Q: What does r²SCAN give for Ag1 Cl8 Li2 Tc1 [C2/m]?
A: The EFG tensor eigenvalue V$_{zz}$ for Tc is 0.41 ×10²¹ V/m², the Tc-site field-gradient asymmetry parameter is 0.25, the magnitude of the Tc quadrupole coupling constant is 1.29 MHz and the highest nuclear quadrupole resonance frequency of technetium is 0.214 MHz.

Q: What does r2SCAN+rVV10 give for Cu2HgSiTe3S [Cm]?
A: The EFG tensor eigenvalue V$_{zz}$ for S is 9.29 ×10²¹ V/m², the S-site field-gradient asymmetry parameter is 0.04, the magnitude of the S quadrupole coupling constant is 15.6 MHz and the highest nuclear quadrupole resonance frequency of sulfur is 7.80 MHz.

Task: estimate the r²SCAN result for MgRh2ZnGa2 [P-3m1].
Answer: EFG tensor eigenvalue V$_{zz}$ for Zn 3.87 ×10²¹ V/m², Zn-site field-gradient asymmetry parameter 0.00, magnitude of the Zn quadrupole coupling constant 11.4 MHz, highest nuclear quadrupole resonance frequency of zinc 3.42 MHz, EFG tensor eigenvalue V$_{zz}$ for Ga 2.08 ×10²¹ V/m² and Ga-site field-gradient asymmetry parameter 0.00

Q: What does r²SCAN give for Ga2 Mg3 Pt1 Y3 [P$\bar{6}$2m]?
A: The EFG tensor eigenvalue V$_{zz}$ for Ga is -3.77 ×10²¹ V/m², the Ga-site field-gradient asymmetry parameter is 0.00, the magnitude of the Ga quadrupole coupling constant is 15.6 MHz and the highest nuclear quadrupole resonance frequency of gallium is 7.80 MHz.

Q: What does r²SCAN give for Au8 Cu2 Sc1 [C2/m]?
A: The EFG tensor eigenvalue V$_{zz}$ for Sc is -0.93 ×10²¹ V/m², the Sc-site field-gradient asymmetry parameter is 0.31, the magnitude of the Sc quadrupole coupling constant is 4.94 MHz, the highest nuclear quadrupole resonance frequency of scandium is 1.05 MHz, the EFG tensor eigenvalue V$_{zz}$ for Cu is -0.65 ×10²¹ V/m² and the Cu-site field-gradient asymmetry parameter is 0.04.

Task: estimate the r2SCAN+rVV10 result for Al5 Cu1 Te8 [F$\bar{4}$3m].
Answer: EFG tensor eigenvalue V$_{zz}$ for Cu 0.00 ×10²¹ V/m²

Task: estimate the r2SCAN+rVV10 result for C$_{2}$H$_{3}$CuN$_{4}$S [P2$_{1}$/c].
Answer: EFG tensor eigenvalue V$_{zz}$ for Cu 6.75 ×10²¹ V/m², Cu-site field-gradient asymmetry parameter 0.63, magnitude of the Cu quadrupole coupling constant 35.9 MHz, highest nuclear quadrupole resonance frequency of copper 19.1 MHz, EFG tensor eigenvalue V$_{zz}$ for S -21.3 ×10²¹ V/m² and S-site field-gradient asymmetry parameter 0.80

Q: What does r²SCAN give for Sc2FeSnC [P4/mmm]?
A: The EFG tensor eigenvalue V$_{zz}$ for Sn is -7.53 ×10²¹ V/m², the Sn-site field-gradient asymmetry parameter is 0.05, the EFG tensor eigenvalue V$_{zz}$ for C is -0.48 ×10²¹ V/m² and the C-site field-gradient asymmetry parameter is 0.27.

Q: What does r²SCAN give for Ca2 Pd6 Sb1 [C2/m]?
A: The EFG tensor eigenvalue V$_{zz}$ for Ca is 0.81 ×10²¹ V/m², the Ca-site field-gradient asymmetry parameter is 0.06, the magnitude of the Ca quadrupole coupling constant is 0.799 MHz, the highest nuclear quadrupole resonance frequency of calcium is 0.171 MHz, the EFG tensor eigenvalue V$_{zz}$ for Sb is -12.4 ×10²¹ V/m² and the Sb-site field-gradient asymmetry parameter is 0.43.

Task: estimate the r²SCAN result for Ge1 H1 U1 [Cmcm].
Answer: EFG tensor eigenvalue V$_{zz}$ for Ge -10.2 ×10²¹ V/m², Ge-site field-gradient asymmetry parameter 0.18, magnitude of the Ge quadrupole coupling constant 48.4 MHz, highest nuclear quadrupole resonance frequency of germanium 8.05 MHz, EFG tensor eigenvalue V$_{zz}$ for H -0.16 ×10²¹ V/m² and H-site field-gradient asymmetry parameter 0.02

Task: estimate the r2SCAN+rVV10 result for Bi2 K1 Na5 [P3m1].
Answer: EFG tensor eigenvalue V$_{zz}$ for K -0.94 ×10²¹ V/m², K-site field-gradient asymmetry parameter 0.00, magnitude of the K quadrupole coupling constant 1.37 MHz and highest nuclear quadrupole resonance frequency of potassium 0.683 MHz

Q: What does r2SCAN+rVV10 give for Ba1 Bi2 Na4 [R$\bar{3}$m]?
A: The EFG tensor eigenvalue V$_{zz}$ for Ba is 0.99 ×10²¹ V/m², the Ba-site field-gradient asymmetry parameter is 0.00, the magnitude of the Ba quadrupole coupling constant is 5.65 MHz, the highest nuclear quadrupole resonance frequency of barium is 2.83 MHz, the EFG tensor eigenvalue V$_{zz}$ for Bi is 6.72 ×10²¹ V/m² and the Bi-site field-gradient asymmetry parameter is 0.00.